inverse spinel magnesium gallate in Imma, Zn_{Ga} defect, Wyckoff position 4e at (0, 0.25, 0.63) / r2SCAN with HSE06 band edges (remark: further charges may be stable) / emission width at 300 K (electron capture at charge 0): 0.68 eV